Q: What does r2SCAN with spin-orbit coupling give for rhombohedral potassium hexafluoroiodate (KIF6) (space group R-3, no. 148)?
A: The spin splitting at the valence edge in r2SCAN is 0.000 meV, the Rashba coefficient of the valence edge in r2SCAN is 0.00 eV Å, the spin splitting at the conduction edge in r2SCAN is 0.000 meV, the Rashba coefficient of the conduction edge in r2SCAN is 0.00 eV Å and the valley splitting of the valence edge in r2SCAN is 0.000 meV.

Q: What does r2SCAN with spin-orbit coupling give for monoclinic Ga13Sb10H3Te3 (space group Cm, no. 8)?
A: The spin splitting at the valence edge in r2SCAN is 15 meV, the Rashba coefficient of the valence edge in r2SCAN is 1.02 eV Å, the share of the valence edge's spins on one axis in r2SCAN is 100 %, the overall share of the valence edge's spins on one axis in r2SCAN is 99 % and the spin splitting at the conduction edge in r2SCAN is 7 meV.